DFT-r2SCAN run on BaRhPdIn2 (P4/nmm) finished: colour CIELAB (L*) = 83, colour CIELAB (a*) = -2, colour CIELAB (b*) = 11, colour CIELAB (C*) = 11
r2SCAN+rVV10 run on Ca8SbAs5 (I-4) finished: mean Bader basin volume (Ca) = 14.6 Å³, mean Bader basin volume (Sb) = 45.5 Å³, mean Bader basin volume (As) = 39.9 Å³
DFT-r2SCAN run on NaCl-type thulium monobismuthide (remark: 4f moments left out) finished: net magnetic moment = 0.00 μB/atom
r2SCAN+rVV10 run on C17H20O2 (P-1) finished: mean Bader basin volume (C) = 8.9 Å³, mean Bader basin volume (H) = 6.4 Å³, mean Bader basin volume (O) = 15.6 Å³